| formula | space group | functional | result |
|---|---|---|---|
| PdPtFe2 | Cmmm | MS0 | volume of the unit cell (8 atoms) 107.9 Å³ |
| Ag2GeTeS2 | Imm2 | r2SCAN | unit cell volume (12 atoms) 303.2 Å³ |
| silver(I) oxide | Fm-3m | PBEsol | unit-cell volume 181.3 Å³; number of formula units Z 4 |
| UCe2Ba3N6 | C2/m | r2SCAN | conventional cell volume (Z = 2) 437.3 Å³ |
| copper iodide | P3m1 | r²SCAN+D3(BJ) | volume of the conventional unit cell 313.1 Å³; number of formula units Z 6 |
| Mg3Zn3S2Te3Se | Cm | PET-OMat-S (machine-learned potential) | unit-cell volume 650.6 Å³; number of atoms in the cell 24 |
| Na2PbI4 | I4/mmm | r2SCAN | unit cell volume 544.7 Å³; number of atoms in the cell 14; volume per atom 38.91 Å³ |
| CrLiNa2F7 | Ima2 | PBE+U | cell volume V (Z = 4) 568.9 Å³ |
| Li2CrSiN4 | I-4 | r2SCAN | unit-cell volume 166.7 Å³; number of atoms in the cell 16 |
| ordered InAs0.5Sb0.5 | P-4m2 | vdW-DF | conventional cell volume (4 atoms) 115.2 Å³ |
| ordered Ta0.5Nb0.5W | Immm | r2SCAN | unit cell volume 134.1 Å³; number of atoms in the cell 8 |
| Pt4NiSc | Cmmm | r2SCAN | unit cell volume 197.0 Å³; number of formula units Z 2 |